Calculated properties

Crystal	Space group	Case	Functional	Average volume per atom [Å3/atom]
ordered Mg<sub>0.5</sub>Cd<sub>0.5</sub>S	P1	-	DFT-r2SCAN	23.4
Br<sub>4</sub>NaU	C2/m	-	r2SCAN+rVV10	33.4
monoclinic KErN4H8	C2/c, monoclinic	-	DFT-r2SCAN	10.7
PbMgBiH	P4/nmm	-	rSCAN	23.3
ordered In<sub>0.75</sub>Al<sub>0.25</sub>P<sub>0.5</sub>Sb<sub>0.5</sub>	P3m1	-	DFT-r2SCAN	28.8
B<sub>2</sub>Co<sub>5</sub>CuSc<sub>2</sub>	P4/mbm	-	DFT-r2SCAN	11.0
B<sub>2</sub>NiTi<sub>2</sub>	Cmmm	-	DFT-r2SCAN	10.5
Au<sub>3</sub>Pt<sub>4</sub>Si	P4/mmm	at 9 GPa	PET-OMAD-S (machine-learned potential)	14.8